Simulation summary

Compound, Symmetry, Case, Method, Remark, Result
Rb2Mg5As4, Cmcm, "Sc_Mg defect, site (0, 0.36, 0.61), multiplicity 8, Wyckoff letter f", r2SCAN+rVV10 with HSE06 band edges, further charges may be stable, "0–0 transition energy for hole capture starting from charge state 0 1.73 eV; Franck–Condon shift for hole capture at charge 0 0.26 eV; mean phonon energy of the q → q + 1 hole-capture transition with q = 0 31 meV; lower-bound estimate of the Huang–Rhys parameter S for hole trapping in charge state 0 8.3; ΔE_b (classical, nonradiative hole capture, q = 0) 2.07 eV; photoluminescence peak energy for radiative recombination of a valence-band hole with the defect in charge state 0 1.47 eV"
I-42d AgAlSe2(101)/Fm-3m GeTe(100) heterostructure, -, -, r2SCAN+rVV10 with HSE06 band edges, -, E_v(film) - E_v(substrate) -1.08 eV; E_c(film) - E_c(substrate) 0.95 eV
AgCuHgSiTe4, I-4, -, DFT-r2SCAN, -, formation energy from the elements -0.14 eV per atom
Mg4Pd2GeSi, P-6m2, -, DFT-HSE06, -, calculated band-gap energy 0.00 eV
Cu2Sc2STe3, C2, -, DFT-r2SCAN, without LO-TO splitting, ω_max(Γ) 372 cm-1
TbNi2Ge2, I4/mmm, -, DFT-r2SCAN, -, terbium 5d density of states at the Fermi energy per eV per terbium atom 0.68; nickel 3d density of states at the Fermi energy per eV per nickel atom 0.78; germanium 4s density of states at the Fermi energy per eV per germanium atom 0.039; germanium 4p density of states at the Fermi energy per eV per germanium atom 0.31
HgAlSeBr, P3m1, -, r2SCAN+rVV10, -, conduction-band effective mass parallel to the ab plane 0.28 m_e; m_e*[001] 0.62 m_e
Y7Zn2H10, I4/mmm, -, DFT-PBEsol, -, net magnetization 0.00 μ_B/atom
V3Co, Pm-3n, -, DFT-r2SCAN, -, ħω_p 3.56 eV; r.m.s. Fermi speed 3.52 ×10⁵ m/s; electrical resistivity times electron MFP 14.0 ×10⁻¹⁶ Ω m²
Sr2CuF8, P-1, -, DFT-r2SCAN, -, electron mass 2° off the [1−10] direction 4.2 m_e
MnPdTe6, R-3, -, r2SCAN+rVV10, -, saturation magnetisation μ_0M_s 0.14 T; spin polarization at the Fermi level -14 %
MgZrN2, Pnma, p-type transport, r2SCAN + SOC, -, highest power factor normalised by the relaxation time at 300 K 5.2 ×10¹⁰ W/(m K² s); highest power factor normalised by the relaxation time at 600 K 17 ×10¹⁰ W/(m K² s); highest power factor normalised by the relaxation time at 900 K 37 ×10¹⁰ W/(m K² s)
brannerite-type CdV2O6, C2/m, vanadium-on-cadmium antisite defect, r2SCAN with HSE06 band edges, further charges may be stable, number of unpaired spins in charge state +3 0.00; number of unpaired spins in charge state +1 2; number of unpaired spins in charge state 0 3
Sc5AgIn4, P4/mmm, -, DFT-r2SCAN, -, intensity reflection coefficient at 450 nm 51 %; intensity reflection coefficient at 550 nm 49 %; intensity reflection coefficient at 633 nm 48 %; intensity reflection coefficient at 650 nm 48 %
CrMnAs2, P-3m1, -, DFT-r2SCAN, -, net magnetization 1.73 μ_B/atom
C75H15Si10 glass (2.399 g/cc), -, -, r2SCAN+rVV10, a learned potential made the glass, isochoric specific heat capacity from harmonic phonons at 500 K 1.26 kJ/(kg K); isochoric specific heat capacity from harmonic phonons at 600 K 1.42 kJ/(kg K)
Na2PbVCl6, R3, -, r2SCAN+U+rVV10, -, hole eff. mass (ab plane) 8.6 m_e; hole mass parallel to the c-axis 5.8 m_e
BaV10O17, C2/c, -, r2SCAN+U, -, shear modulus G 90 GPa; modulus of elasticity 230 GPa
Sc4HO3, Pm-3m, (310) surface, DFT-r2SCAN, -, specific surface energy 1.25 J/m2
Zr_Ti substitutional defect at the Si(001)/C49-TiSi2(010) interface, -, incorporated dose: 0.84x10^14 at/cm2, DFT-r2SCAN, an idealized interface; this method failed its lab check, "electron barrier change due to interface doping, Φ_Bn(doped) − Φ_Bn(clean) 0.01 eV"
Zr6Cu5Al, Immm, -, DFT-r2SCAN, -, worst-axis ρ_0λ 25.0 ×10⁻¹⁶ Ω m²; spin polarization of the current -24 %
Ca2PtAl4Ge2, I4/mmm, -, DFT-r2SCAN, -, NN Pt–Al separation 2.53 Å; NN Al–Ge separation 2.73 Å; NN Ca–Ge separation 3.07 Å
Sr2Cr3As2O2, I4/mmm, dilute Si solute, DFT-r2SCAN, it replaces As; with a chemical potential of -1.06 eV for the replaced atom, dissolution energy from the elemental solute 0.37 eV
GeSi5, P2_1/m, "(010) surface, H-terminated 7.7 Å slab", DFT (LDA), -, surface electron affinity (EA) 3.67 eV
NdPO4, P6222, -, DFT-r2SCAN, signs depend on the cell's orientation, bare electronic contribution to r41 0.00 pm/V
(SiO2)0.392(Al2O3)0.19(GeO2)0.301(B2O3)0.118 glass, -, -, r2SCAN with HSE06's shift, a learned potential made the glass, calculated E_g (Tauc) 5.877 eV; index of refraction at 633 nm 1.549
YPdAl3, Pnma, -, DFT-r2SCAN, -, worst-axis ρ_0λ 52.7 ×10⁻¹⁶ Ω m²
La2MgNi2Al3, Cm, -, DFT-r2SCAN, -, spectral width of the hyperbolic regime 0.00 eV; average interband ε₂ between 800 and 2500 nm 34
Ag2HgPdCl6, P-1, -, r2SCAN+rVV10, -, distance to the convex hull 37 meV/atom; cohesive energy E_c 2.64 eV per atom; theoretical density 5.16 g/cm^3; ΔH_f (incl. SOC) -0.696 eV per atom
Ti2CoPdCu2Al2, P-4m2, -, DFT-r2SCAN, -, magnitude of the Co quadrupole coupling constant 2.44 MHz; maximum cobalt nuclear quadrupole resonance (NQR) frequency 0.506 MHz; V_zz at the Pd nucleus -0.91 ×10²¹ V/m²; η of the EFG at Pd 0.80; magnitude of the Pd quadrupole coupling constant 14.6 MHz; maximum palladium nuclear quadrupole resonance (NQR) frequency 3.98 MHz
Pb4Cd3S5Te2, Cm, -, PET-MAD-S 1.6 (machine-learned potential), -, arithmetic mean of the Voigt and Reuss shear moduli 20.78 GPa; Young's modulus (Voigt–Reuss–Hill average) 53.53 GPa; isotropic Poisson ratio (VRH) 0.288
Ge20Sb5Te27S48 glass (at.%), -, -, r2SCAN+rVV10, a learned potential made the glass, mass per unit volume 3.83 g/cm^3